First-principles data

Task: estimate the DFT (r2SCAN) result for Sr2Pd2Cu [C2/c, No. 15].
Answer: C_abs/V of a small sphere in water (400–700 nm) 24 μm²/μm³ and C_abs/V of a small sphere in water (700–1350 nm) 7.9 μm²/μm³

Task: estimate the hybrid DFT (HSE06) result for Y2CoWO6 [R-3, No. 148] (no spin).
Answer: electronic DOS in a window of about ±0.2 eV centered on the Fermi energy 0.304 states/eV per atom

Task: estimate the DFT (r2SCAN) result for a (010) slab of MgTi4N5 [Immm, No. 71] (terminated by MgTi4N5 over MgTi4N5).
Answer: workfunction 2.75 eV

Task: estimate the r2SCAN+rVV10 result for Fd-3m ScNi2(100) on P42/mnm SnO2(100).
Answer: minimum distance across the interface d_min 1.90 Å and interface dipole barrier -2.33 eV

Task: estimate the DFT (r2SCAN) result for β-LiPb.
Answer: imaginary part of the interband dielectric function at 3 eV 0.35 and imaginary part of the interband dielectric function at 5 eV 6.7

Task: estimate the DFT (PBEsol) result for Ta2Cr2AlC3 [P6_3/mmc, No. 194] (+1% biaxial strain in the (0001) plane).
Answer: perpendicular strain ε_⊥ along the (0001) normal -0.616 %

Q: What does hybrid DFT (HSE06) give for LaNa3Te3 [R-3]?
A: The strong optical absorption onset E_onset at 10 μm⁻¹ is 3.327 eV, the reflectivity at 589 nm is 17.78 %, the optical constant n at 589 nm is 2.458, the imaginary part of the refractive index at 589 nm is 0.000, the optical constant n at 193 nm is 1.516 and the imaginary part of the refractive index at 193 nm is 1.916.

Q: What does DFT-LDA give for Zr2MoAu [Fm-3m, No. 225]?
A: The lowest optical-branch frequency at the BZ center (negative for an imaginary mode) is 135.7 cm⁻¹.